Simulation summary

Crystal	Space group	Method	Result
Ba4Mg	Cmme	r²SCAN	unit cell volume (Z = 4) 1136 Å³
Ge4MoTi	F222	r2SCAN+SOC	unit cell volume 372.0 Å³; number of formula units Z 4
Dy7AlS5	Cmcm	r²SCAN	unit cell volume (Z = 4) 1175 Å³
InTi2	Cmcm	r2SCAN+SOC	unit cell volume 220.5 Å³; number of atoms in the cell 12
CsF3Sn	R3m	r2SCAN+rVV10	unit cell volume (hexagonal axes, 15 atoms) 327.8 Å³
K2InBO4	F-43m	MS2	unit cell volume 511.2 Å³; number of atoms in the cell 32
MoNbZr	Imma	PBEsol	unit cell volume 223.7 Å³; number of formula units Z 4
PbSSeZn	Pmm2	MACE-MPA-0 (machine-learned potential)	unit cell volume 115.4 Å³; number of atoms in the cell 4
NiPdSi2	P21/m	r²SCAN	unit cell volume (Z = 2) 107.1 Å³
AsB2Bi3Ga2	C2	vdW-DF3-opt2	unit cell volume (Z = 2) 380.5 Å³; volume per atom 23.78 Å³
Ga2NiSe4	I-42m	PBEsol	unit cell volume (Z = 2) 311.3 Å³
Be4PdZn	F-43m	PBE	unit cell volume (24 atoms) 236.8 Å³; volume per atom 9.865 Å³
CsHoTe3Zn	Cmcm	PBE	unit cell volume (24 atoms) 897.6 Å³; volume per atom 37.40 Å³
CaInLiZr	F-43m	BEEF-vdW	unit cell volume (16 atoms) 389.7 Å³; volume per atom 24.35 Å³
Cu2O3	C2/m	r²SCAN	unit cell volume (Z = 4) 198.8 Å³
Ge3SiSn2	P3m1	PET-MAD-S 1.6 (machine-learned potential)	unit cell volume (Z = 1) 158.3 Å³